{"formula": "rock-salt BaS", "sg": "Fm-3m", "xc": "vdW-DF-cx", "rigidity modulus μ of the isotropic aggregate [GPa]": 25.9, "polycrystalline Young's modulus E [GPa]": 65.6, "Poisson coefficient ν in the isotropic approximation": 0.265, "c11 [GPa]": 108, "c12 [GPa]": 16.1, "c13 [GPa]": 16.1}